We ran DFT-r2SCAN on Ti4Co2Zn5 in P2/m and found that its N_3d(EF) of Ti in states/(eV·Ti atom) is 0.99, its N_3d(EF) of Co in states/(eV·Co atom) is 0.37 and its N_3d(EF) of Zn in states/(eV·Zn atom) is 0.014. We ran r2SCAN+rVV10 on amorphous Si36H35C29 at 2.078 g/cm³ (remark: a learned potential made the glass) and found that its harmonic lattice specific heat CV at 100 K is 0.209 J/g·K, its harmonic lattice specific heat CV at 150 K is 0.389 J/g·K, its harmonic lattice specific heat CV at 200 K is 0.568 J/g·K, its harmonic lattice specific heat CV at 250 K is 0.733 J/g·K, its harmonic lattice specific heat CV at room temperature is 0.875 J/g·K and its harmonic lattice specific heat CV at 400 K is 1.09 J/g·K.